Calculated properties

| Crystal | Space group | Method | Remark | Result |
|---|---|---|---|---|
| KPbBiTeO6 | P1 | DFT-r2SCAN | - | unit cell volume (20 atoms) 318.4 Å³ |
| W₆RuPt | #123 | DFT-PBEsol | - | unit cell volume 122.4 Å³; number of formula units Z 1 |
| Rh₄CuAl₃ | #47 | DFT-r2SCAN | - | unit cell volume (Z = 1) 104.4 Å³ |
| Ca₄BiTe₂Br | #66 | DFT-PBEsol | - | unit cell volume 994.7 Å³; number of atoms in the cell 32; volume per atom 31.08 Å³ |
| RuNiCuAl3 | Cmcm | DFT-r2SCAN | - | unit cell volume 309.8 Å³; number of atoms in the cell 24 |
| mercury(II) bromide iodide | #12 | r2SCAN+rVV10 | - | unit cell volume (12 atoms) 427.2 Å³ |
| Ga₂NCl | #31 | DFT (LDA) | - | unit cell volume (Z = 2) 133.0 Å³; volume per atom 16.62 Å³ |
| Zr15O2 | P-3 | DFT-r2SCAN | - | unit cell volume (17 atoms) 356.8 Å³; volume per atom 20.99 Å³ |
| RuNiZnGa | #216 | optB88-vdW | - | unit cell volume 210.0 Å³; number of formula units Z 4 |
| Li₂Cu₂WS₄ | #121 | DFT-PBE | - | unit cell volume (Z = 2) 329.9 Å³ |
| B2 CoGa | Pm-3m | DFT-r2SCAN | - | unit cell volume (2 atoms) 23.30 Å³ |
| Sb₂Se₂Te | #166 | HSE06+D3 | - | unit cell volume (hexagonal axes) 430.1 Å³; number of atoms in the cell 15; volume per atom 28.67 Å³ |
| magnesioferrite (magnesium ferrite) | - | PET-OMat-S (machine-learned potential) | not the ground state | unit cell volume (56 atoms) 624.0 Å³ |
| BaSrCd2F8 | Cm | DFT-PBEsol | - | unit cell volume (24 atoms) 393.6 Å³ |
| LaAg₈Zn₄ | #139 | DFT-r2SCAN | - | unit cell volume 461.2 Å³; number of atoms in the cell 26 |
| Ta3W | Pm-3n | DFT-r2SCAN | - | unit cell volume 142.2 Å³; number of formula units Z 2 |
| Sr₂BiRuO₆ | #12 | DFT-r2SCAN | - | unit cell volume 286.0 Å³; number of formula units Z 2 |
| LuScHf2Ge8 | Cm | DFT-HSE06 | - | unit cell volume 442.9 Å³; number of atoms in the cell 24 |
| Cd₂TeSe | #26 | DFT-r2SCAN | - | unit cell volume 255.9 Å³; number of atoms in the cell 8 |
| Ca₂ZrSnO₆ | #25 | rigid-ion Morse (force field) | - | unit cell volume 136.5 Å³; number of formula units Z 1 |
| NbCo₃Ge₂ | #194 | DFT-PBEsol | - | unit cell volume 148.8 Å³; number of formula units Z 2 |
| silver bismuth sulfide | #166 | DFT-PBE | - | unit cell volume (hexagonal axes, 12 atoms) 270.9 Å³; volume per atom 22.58 Å³ |
| In3Ga2AlN6 | Pmm2 | DFT-r2SCAN | - | unit cell volume (Z = 1) 158.0 Å³; volume per atom 13.17 Å³ |
| BaAgP | #194 | PET-OMat-S (machine-learned potential) | - | unit cell volume 159.8 Å³; number of atoms in the cell 6; volume per atom 26.63 Å³ |
| MnPd4 | I4/m | DFT-r2SCAN | - | unit cell volume 149.0 Å³; number of formula units Z 2; volume per atom 14.90 Å³ |
| HfZrPd2Cu2Al2 | P-4m2 | DFT-r2SCAN | - | unit cell volume 125.3 Å³; number of formula units Z 1 |
| In₂CS | #122 | DFT-HSE06 | - | unit cell volume 329.7 Å³; number of formula units Z 4 |
| AlHfN₂F | #187 | DFT-PBE | - | unit cell volume (Z = 1) 58.40 Å³ |
| MgAg₃ | #166 | DFT-r2SCAN | - | unit cell volume (hexagonal axes, Z = 9) 628.2 Å³ |
| copper manganese arsenide | #25 | MACE-MPA-0 (machine-learned potential) | - | unit cell volume (6 atoms) 88.35 Å³; volume per atom 14.72 Å³ |
| Li₂CaTiO₄ | #121 | DFT-HSE06 | - | unit cell volume (Z = 2) 179.2 Å³ |
| YAg2Si2 | I4/mmm | DFT-HSE06 | - | unit cell volume (Z = 2) 184.2 Å³; volume per atom 18.42 Å³ |